MoVS2Se2 in P-6m2 by rev-vdW-DF2 -> unit cell volume 113.3 Å³, number of atoms in the cell 6
Hf₂TiN₃ in I4/mmm by r²SCAN -> cell volume V 132.4 Å³, number of formula units Z 2